First-principles data

r2SCAN run on Li2ZrN2 (P-3m1) finished: m_pol* (large hole polaron) = 0.818 m_0, Fröhlich polaron coupling constant αe of conduction-band electrons = 1.69, large electron polaron binding energy = 126.6 meV, Fröhlich coupling constant for holes = 1.38, large hole polaron binding energy = 102.7 meV
r2SCAN+rVV10 run on MgSeS (Pmn21) finished: m_pol* (large hole polaron) = 0.772 m_0, Fröhlich coupling constant for holes = 1.02, large hole polaron binding energy = 41.7 meV, ⟨ħω_LO⟩ = 40 meV, static dielectric constant used in the polaron calculation = 9.0